Na4AgCl5 (space group I4/m) | r²SCAN+rVV10 | unit cell volume (Z = 2) 427.6 Å³
IrCo₃ (space group Pm3̄m, no. 221) | PET-OMat-S (machine-learned potential) | unit-cell volume 47.35 Å³ | number of formula units Z 1
Cs₂TeSeS (space group Cc, no. 9) | r²SCAN+rVV10 | cell volume V 740.6 Å³ | number of formula units Z 4
V₆RuCo (space group Pm3̄, no. 200) | r2SCAN | volume of the conventional unit cell (8 atoms) 103.2 Å³
Fe4BeSi4 (space group I4mm) | r2SCAN | unit cell volume (18 atoms) 178.6 Å³ | volume per atom 9.920 Å³
ordered Ga₀.₄Al₀.₆P (space group Imm2, no. 44) | r2SCAN | volume of the conventional unit cell (20 atoms) 408.0 Å³
KNaAg₂I₄ (space group I222, no. 23) | PET-OMAD-S+D3(BJ) (machine-learned potential) | unit cell volume 519.2 Å³ | number of atoms in the cell 16 | volume per atom 32.45 Å³
Ga16Al15Si2As31 (space group P1) | r2SCAN | volume of the conventional unit cell (Z = 1) 1457 Å³ | volume per atom 22.76 Å³
Rb₂KAg₃Bi₂ (space group R3̄m, no. 166) | SOGGA | cell volume V (hexagonal axes, Z = 3) 778.2 Å³ | volume per atom 32.43 Å³
BPTeSe3 (space group P1) | r²SCAN+rVV10 | volume of the unit cell 160.0 Å³ | number of formula units Z 1
CaFeVO4 (space group Pnma) | r²SCAN+U | cell volume 351.4 Å³ | number of atoms in the cell 28
ZnSc₂O₄ (space group Fd3̄m, no. 227) | PBEsol | volume of the unit cell 657.0 Å³ | number of formula units Z 8
Pb₁₅NiS₃₂ (space group I4, no. 79) | HSE06 | unit cell volume 2288 Å³ | number of formula units Z 2 | volume per atom 23.83 Å³
PtNi₃ (space group P4/mmm, no. 123) | EAM (force field) | unit cell volume (4 atoms) 46.49 Å³ | volume per atom 11.62 Å³
TlLa₃Mo₆O₂₄ (space group P1, no. 1) | r²SCANh | unit-cell volume 502.2 Å³ | number of formula units Z 1 | volume per atom 14.77 Å³
Sc₂Se (space group Pnma, no. 62) | PET-OMat-S (machine-learned potential) | cell volume (Z = 4) 247.7 Å³
omega-phase titanium | LDA | conventional cell volume (3 atoms) 47.45 Å³
K₂TlTaSe₄ (space group I4̄2m, no. 121) | r2SCAN | unit cell volume 515.0 Å³ | number of atoms in the cell 16
SnPb₂Si₃Ge₆ (space group P31m, no. 157) | WC | unit-cell volume 307.3 Å³ | number of formula units Z 1
Ti2FeH2 (space group I4/mmm) | SevenNet-l3i5 (machine-learned potential) | cell volume 100.8 Å³ | number of atoms in the cell 10
CsCl-type LaTl (space group Pm3̄m, no. 221) | PBEsol | unit cell volume (Z = 1) 60.18 Å³
strontium disilicide (space group P4₁32, no. 213) | r2SCAN | volume of the conventional unit cell 279.7 Å³ | number of formula units Z 4
YSc₃O₆ (space group P2₁/m, no. 11) | r²SCAN+rVV10 | unit-cell volume (Z = 2) 228.4 Å³ | volume per atom 11.42 Å³
AcAg₂O₄ (space group C2/c, no. 15) | r2SCAN | volume of the unit cell (28 atoms) 406.8 Å³